{"formula": "OsZr₂N₂", "sg": "I4/mmm", "xc": "r2SCAN", "formation energy [eV/atom]": -1.49}
{"formula": "MgHfN2", "sg": "R-3m", "xc": "HSE06", "formation energy [eV/atom]": -1.52}
{"formula": "Al₂CuMn", "sg": "P4/mmm", "xc": "r2SCAN", "formation energy [eV/atom]": -0.28}
{"formula": "double perovskite BiKCs₂F₆", "xc": "PBE", "formation energy [eV/atom]": -2.66}
{"formula": "Na4Ag4Se2TeS", "sg": "I4mm", "xc": "PBE", "remark": "doubtful: it includes the strain energy of another functional's geometry", "formation energy [eV/atom]": -0.55}
{"formula": "BeK₃H₅", "sg": "Pnma", "xc": "r2SCAN+rVV10", "formation energy [eV/atom]": -0.36}
{"formula": "thallium indium disulfide", "sg": "I4/mcm", "xc": "HSE06+D3", "formation energy [eV/atom]": -0.63}
{"formula": "Nb2SnSb3", "sg": "Fmm2", "xc": "PBE", "formation energy [eV/atom]": -0.20}
{"formula": "potassium gallium hydride", "sg": "Cmcm", "xc": "r2SCAN", "formation energy [eV/atom]": -0.23}
{"formula": "Rh₃Sm", "sg": "R3̄m", "xc": "PBE", "formation energy [eV/atom]": -0.52}
{"formula": "W₃Ti", "sg": "Fm3̄m", "xc": "PBE", "formation energy [eV/atom]": -0.06}
{"formula": "Nb₂Cs₃Cl₁₅", "sg": "P1̄", "xc": "r2SCAN+rVV10", "formation energy [eV/atom]": -1.73}
{"formula": "Be₂CaAs₂", "sg": "P3̄m1", "xc": "PBE", "formation energy [eV/atom]": -0.62}
{"formula": "ReNbS₂Te₂", "sg": "P6̄m2", "xc": "rev-vdW-DF2", "formation energy [eV/atom]": -0.34}
{"formula": "Rb3VTe4", "sg": "I-43m", "xc": "r2SCAN", "formation energy [eV/atom]": -0.90}
{"formula": "Sr2CaNiSi", "sg": "P-6m2", "xc": "PBEsol", "formation energy [eV/atom]": -0.29}